Computed values

* Al₇PAs₆ in R3m, #160: MACE-MPA-0 (machine-learned potential) unit cell volume (hexagonal axes, Z = 3) 964.6 Å³
* ε-Cu3Sn in Cmcm: PBE unit cell volume 1170 Å³, number of formula units Z 20, volume per atom 14.63 Å³
* CsClF₆ in R-3, #148: PET-MAD-S 1.6+D3(BJ) (machine-learned potential) unit cell volume (hexagonal axes) 396.8 Å³, number of atoms in the cell 24
* BaLaN in P4/nmm, #129: HSE06 unit cell volume (Z = 2) 199.2 Å³
* LiZnP in F-43m: PBE unit cell volume (12 atoms) 189.4 Å³
* K₂AgSbI₆ in P-3, #147: r2SCAN+rVV10 unit cell volume (10 atoms) 408.4 Å³
* CoNi₃Si₈ in Pm-3m, #221: r²SCAN unit cell volume (Z = 1) 153.3 Å³
* Ag₂Ni₃Sn₂ in C2/m, #12: MACE-MPA-0 (machine-learned potential) unit cell volume 247.6 Å³, number of formula units Z 2
* Pt₆GeSi₂ in P-62m, #189: PBE unit cell volume 137.3 Å³, number of atoms in the cell 9
* Ge2C in Imm2: r²SCAN unit cell volume 179.8 Å³, number of formula units Z 4, volume per atom 14.99 Å³
* B₂AsSb in P3m1, #156: PET-MAD-S 1.6 (machine-learned potential) unit cell volume 63.49 Å³, number of formula units Z 1
* DyRh₃B₂ in P6/mmm, #191: PBE unit cell volume 79.44 Å³, number of atoms in the cell 6, volume per atom 13.24 Å³
* ordered Hf₀.₂₅Zr₀.₂₅Ti₀.₅O₂ in I-4m2, #119: PBE unit cell volume 299.0 Å³, number of atoms in the cell 24
* Au₃Ag in Cmmm, #65: optB88-vdW unit cell volume 142.8 Å³, number of atoms in the cell 8
* PtAg in R-3m: EAM (force field) unit cell volume (hexagonal axes, Z = 6) 188.5 Å³
* Ag₂HgSiOTe₂Se in Cm, #8: HSE06 unit cell volume (Z = 2) 438.9 Å³
* Pt2Si in I4/mmm: r2SCAN+rVV10 unit cell volume 91.80 Å³, number of formula units Z 2
* HfZrCdC in Amm2, #38: r²SCAN unit cell volume (Z = 4) 278.3 Å³, volume per atom 17.39 Å³
* bcc Pt: AM05 unit cell volume 30.17 Å³, number of atoms in the cell 2
* Rb₂Pb₂S₃ in I2₁3, #199: r2SCAN+rVV10 unit cell volume 987.8 Å³, number of atoms in the cell 28, volume per atom 35.28 Å³
* PbTi2HfO6 in R32: SevenNet-0 (machine-learned potential) unit cell volume (hexagonal axes, 30 atoms) 360.4 Å³, volume per atom 12.01 Å³
* Nb₂MoB₆ in R-3m, #166: PET-OMAD-S (machine-learned potential) unit cell volume (hexagonal axes, Z = 3) 241.4 Å³
* Pb₃Sn₂SSe₄ in I4/mmm, #139: MACE-MPA-0 (machine-learned potential) unit cell volume 573.5 Å³, number of atoms in the cell 20
* Pb2MgWO6 in C2: r²SCAN unit cell volume (20 atoms) 255.0 Å³